Computed values

formula, space group, theory, remark, result
LaPb2TaO6, C2/m, MACE-MPA-0 (machine-learned potential), -, unit-cell volume (Z = 2) 316.7 Å³; volume per atom 15.84 Å³
Ge5C, "Imm2, orthorhombic", HSE06, -, unit cell volume (12 atoms) 224.0 Å³
LiVTe2, C2/m, r²SCAN+rVV10, -, conventional cell volume 184.0 Å³; number of atoms in the cell 8; volume per atom 23.00 Å³
GaIn2BSbP3, "Pmm2, orthorhombic", HSE06, -, unit cell volume 177.6 Å³; number of atoms in the cell 8
Cs2MgI4, I4/mmm, r²SCAN+D3(BJ), -, volume of the unit cell 638.3 Å³; number of formula units Z 2
C10H12BN3O2, "Pc, monoclinic", r²SCAN+rVV10, -, unit-cell volume 481.0 Å³; number of formula units Z 2; volume per atom 8.590 Å³
francium rubidium sulfide Fr3RbS2, "P-4m2, tetragonal", r²SCAN+rVV10, -, unit cell volume (Z = 1) 267.9 Å³; volume per atom 44.65 Å³
AlGa2BSb4, "Pm, monoclinic", PBE, -, volume of the unit cell (Z = 1) 214.9 Å³
hcp niobium, "P63/mmc, hexagonal", LDA, -, cell volume 35.23 Å³; number of atoms in the cell 2
BN9, R3, r²SCAN+D4, -, "cell volume (hexagonal axes, Z = 3) 492.0 Å³"
Hf4TaC5, R-3m, PET-OMAD-S (machine-learned potential), -, cell volume (hexagonal axes) 358.1 Å³; number of atoms in the cell 30; volume per atom 11.94 Å³
intermetallic HfAuZn2, "Fm-3m, cubic", vdW-DF-cx, -, volume of the unit cell (16 atoms) 256.6 Å³; volume per atom 16.04 Å³
manganese rhenium iron boride MnRe2FeB4, "Pm, monoclinic", HSE06, doubtful, cell volume V (Z = 1) 75.49 Å³; volume per atom 9.437 Å³
SnGe2Si2, "R3m, rhombohedral", r²SCAN+rVV10, -, conventional cell volume (hexagonal axes) 712.4 Å³; number of formula units Z 6
Ag2HgSiTeS3, Cm, r²SCAN+rVV10, -, volume of the conventional unit cell 379.8 Å³; number of formula units Z 2
intermetallic V2Cu5Ni, "P-4m2, tetragonal", PBEsol, -, cell volume V (8 atoms) 93.16 Å³